Calculated properties

Mg2Ti2Rh3 (R-3m) was studied in r2SCAN, where its nearest neighbours (Ti–Rh) equals 2.51 Å and its nearest neighbours (Mg–Rh) equals 2.76 Å.
Within r2SCAN+rVV10, Cs$_{2}$PbGeBr$_{6}$ (Fm$\bar{3}$m) is found to have a nearest neighbours (Ge–Br) of 2.74 Å, a nearest neighbours (Pb–Br) of 2.94 Å and a nearest neighbours (Cs–Br) of 4.02 Å.
Within r2SCAN+rVV10, Cs$_{2}$TaBr$_{4}$F$_{2}$ (C2/m) is found to have a nearest neighbours (Ta–F) of 1.91 Å, a nearest neighbours (Ta–Br) of 2.60 Å and a nearest neighbours (Cs–F) of 3.25 Å.
Within r2SCAN, Pd$_{4}$Au$_{3}$Bi (I4/mmm) is found to have a nearest neighbours (Pd–Au) of 2.78 Å and a nearest neighbours (Pd–Bi) of 2.83 Å.
Within r2SCAN+rVV10, TlMo$_{3}$Se$_{3}$ (P6$_{3}$/m) is found to have a nearest neighbours (Mo–Se) of 2.62 Å and a nearest neighbours (Tl–Se) of 3.41 Å.
MgZrV2O6 (P1) was studied in r2SCAN+U, where its nearest neighbours (V–O) equals 1.94 Å, its nearest neighbours (Zr–O) equals 2.03 Å and its nearest neighbours (Mg–O) equals 2.04 Å.
Pd2Au5Zn5 (C2/m) was studied in r2SCAN, where its nearest neighbours (Pd–Zn) equals 2.52 Å and its nearest neighbours (Au–Zn) equals 2.63 Å.
Sc$_{4}$IrAu$_{3}$ (P4/mmm) was studied in r2SCAN, where its nearest neighbours (Sc–Ir) equals 2.82 Å and its nearest neighbours (Sc–Au) equals 2.91 Å.
Within r2SCAN, Pr$_{2}$PtO$_{4}$ (Cmce) is found to have a nearest neighbours (Pt–O) of 2.07 Å and a nearest neighbours (Pr–O) of 2.33 Å.
Within r2SCAN+rVV10, C$_{16}$H$_{17}$ClN$_{2}$O$_{4}$ (P$\bar{1}$) is found to have a nearest neighbours (C–H) of 1.08 Å, a nearest neighbours (C–O) of 1.21 Å, a nearest neighbours (N–N) of 1.33 Å, a nearest neighbours (C–N) of 1.35 Å, a nearest neighbours (C–C) of 1.38 Å and a nearest neighbours (C–Cl) of 1.74 Å.
TlPdAuCl6 (Cm) was studied in r2SCAN+rVV10, where its nearest neighbours (Pd–Cl) equals 2.27 Å, its nearest neighbours (Au–Cl) equals 2.28 Å and its nearest neighbours (Tl–Cl) equals 3.08 Å.
Within r2SCAN, NiPt$_{8}$ (I4/mmm) is found to have a nearest neighbours (Ni–Pt) of 2.63 Å and a nearest neighbours (Pt–Pt) of 2.71 Å.
Ti$_{2}$PdAuAl$_{2}$ (P$\bar{6}$m2) was studied in r2SCAN, where its nearest neighbours (Au–Al) equals 2.54 Å, its nearest neighbours (Pd–Al) equals 2.54 Å and its nearest neighbours (Ti–Ti) equals 2.75 Å.
Within r2SCAN, Cu3SbS4 (Pmn21) is found to have a nearest neighbours (Cu–S) of 2.28 Å and a nearest neighbours (Sb–S) of 2.42 Å.
Within r2SCAN, MoNiPdPt (P4mm) is found to have a nearest neighbours (Mo–Ni) of 2.55 Å, a nearest neighbours (Ni–Pd) of 2.63 Å and a nearest neighbours (Pt–Pt) of 2.73 Å.
K$_{2}$UTiO$_{6}$ (Fm$\bar{3}$m) was studied in r2SCAN, where its nearest neighbours (Ti–O) equals 1.98 Å, its nearest neighbours (U–O) equals 2.09 Å and its nearest neighbours (K–O) equals 2.88 Å.
PuICl (C2/m) was studied in r2SCAN+rVV10, where its nearest neighbours (Pu–Cl) equals 2.82 Å and its nearest neighbours (Pu–I) equals 3.15 Å.
BaMg$_{3}$Pd$_{2}$ (Cmcm) was studied in r2SCAN, where its nearest neighbours (Mg–Pd) equals 2.66 Å and its nearest neighbours (Ba–Mg) equals 3.47 Å.
Within r2SCAN, Tl$_{5}$GaF$_{8}$ (F$\bar{4}$3m) is found to have a nearest neighbours (Ga–F) of 1.77 Å and a nearest neighbours (Tl–F) of 2.55 Å.
Within r2SCAN+U, CaTi$_{3}$(BO$_{3}$)$_{4}$ (C2) is found to have a nearest neighbours (B–O) of 1.35 Å, a nearest neighbours (Ti–O) of 1.90 Å and a nearest neighbours (Ca–O) of 2.36 Å.
AgSeCl5 (C2/c) was studied in r2SCAN+rVV10, where its nearest neighbours (Se–Cl) equals 2.16 Å and its nearest neighbours (Ag–Cl) equals 2.38 Å.
La$_{4}$S$_{3}$ (R$\bar{3}$m) was studied in r2SCAN+rVV10, where its nearest neighbours (La–S) equals 2.91 Å.
Within r2SCAN, Co$_{2}$ZnSn (P4/mmm) is found to have a nearest neighbours (Co–Sn) of 2.60 Å and a nearest neighbours (Co–Zn) of 2.60 Å.
Within r2SCAN, Hf2NiSn (P21/m) is found to have a nearest neighbours (Ni–Sn) of 2.61 Å and a nearest neighbours (Hf–Ni) of 2.64 Å.
Y$_{2}$NiIrZn (Imm2) was studied in r2SCAN, where its nearest neighbours (Ni–Zn) equals 2.51 Å, its nearest neighbours (Ni–Ir) equals 2.57 Å and its nearest neighbours (Y–Ni) equals 2.84 Å.
Y$_{2}$AgAu$_{4}$Ga$_{3}$ (P$\bar{4}$m2) was studied in r2SCAN, where its nearest neighbours (Au–Ga) equals 2.46 Å, its nearest neighbours (Ag–Au) equals 2.71 Å and its nearest neighbours (Y–Au) equals 3.21 Å.
Within r2SCAN, BaCo$_{2}$GeAs (I4mm) is found to have a nearest neighbours (Co–As) of 2.31 Å, a nearest neighbours (Co–Ge) of 2.33 Å and a nearest neighbours (Ba–As) of 3.41 Å.
Ag$_{8}$TiSe$_{6}$ (Pmn2$_{1}$) was studied in r2SCAN, where its nearest neighbours (Ti–Se) equals 2.40 Å and its nearest neighbours (Ag–Se) equals 2.56 Å.
C$_{4}$N$_{2}$S$_{2}$BrCl (Pnma) was studied in r2SCAN+rVV10, where its nearest neighbours (C–N) equals 1.16 Å, its nearest neighbours (C–C) equals 1.37 Å, its nearest neighbours (N–S) equals 1.62 Å, its nearest neighbours (C–Cl) equals 1.71 Å, its nearest neighbours (C–S) equals 1.74 Å and its nearest neighbours (C–Br) equals 1.90 Å.
C$_{14}$H$_{18}$Br$_{2}$N$_{2}$S$_{2}$ (P$\bar{1}$) was studied in r2SCAN+rVV10, where its nearest neighbours (C–H) equals 1.09 Å, its nearest neighbours (C–N) equals 1.31 Å, its nearest neighbours (C–C) equals 1.38 Å, its nearest neighbours (C–S) equals 1.72 Å and its nearest neighbours (C–Br) equals 1.87 Å.
Within r2SCAN, HfMnB4 (P6/mmm) is found to have a nearest neighbours (B–B) of 1.78 Å, a nearest neighbours (Mn–B) of 2.33 Å and a nearest neighbours (Hf–B) of 2.48 Å.
Within r2SCAN, Si (Cmcm) is found to have a nearest neighbours (Si–Si) of 2.32 Å.